Simulation summary

Task: estimate the AM05 result for antifluorite Mg2Si.
Answer: unit cell volume 257.8 Å³, number of formula units Z 4 and volume per atom 21.48 Å³

Task: estimate the r2SCAN+rVV10 result for C28H46Ni (No. 2).
Answer: unit cell volume 591.0 Å³, number of formula units Z 1 and volume per atom 7.880 Å³

Task: estimate the MACE-MPA-0 (machine-learned potential) result for SiO2 (I4/mmm).
Answer: cell volume 427.5 Å³ and number of formula units Z 8

Q: What does DFT (r2SCAN) give for Al2UO6 (No. 136)?
A: The unit cell volume (Z = 2) is 191.9 Å³.